DFT results

Crystal & Space group & Functional & Conventional cell volume [Å³] & Number of atoms in the cell & Volume per atom [Å³] \\
\hline
RbCu2VS4 & Ama2 & r2SCAN meta-GGA & 734.4 & 32 & 22.95 \\